Calculated properties

Task: estimate the MACE-MPA-0+D3(BJ) (machine-learned potential) result for monoclinic NaNbCl6 in P21/c.
Answer: volume of the conventional unit cell (32 atoms) 834.6 Å³